Calculated properties

crystal  space group  theory  result
tetragonal ordered LaMg0.8Zn0.2  P4/mmm  r2SCAN  Vzz(Zn) -0.23 ×10²¹ V/m²; electric field gradient asymmetry η at the zinc nucleus 0.00; abs(CQ) for Zn 0.687 MHz; highest-frequency Zn NQR line 0.206 MHz
monoclinic Bi2MnScO6  C2/c  r2SCAN+U  Vzz(Bi) -45.4 ×10²¹ V/m²; electric field gradient asymmetry η at the bismuth nucleus 0.42; abs(CQ) for Bi 463 MHz; highest-frequency Bi NQR line 76.1 MHz; Vzz(Mn) -2.19 ×10²¹ V/m²; electric field gradient asymmetry η at the manganese nucleus 0.45
monoclinic Pd(SeO3)2  P21/c  r2SCAN  Vzz(Se) -34.2 ×10²¹ V/m²; electric field gradient asymmetry η at the selenium nucleus 0.07
trigonal CaMgPt2Ga2  P-3m1  r2SCAN  Vzz(Ca) -1.40 ×10²¹ V/m²; electric field gradient asymmetry η at the calcium nucleus 0.00; abs(CQ) for Ca 1.38 MHz; highest-frequency Ca NQR line 0.297 MHz; Vzz(Mg) 0.74 ×10²¹ V/m²; electric field gradient asymmetry η at the magnesium nucleus 0.00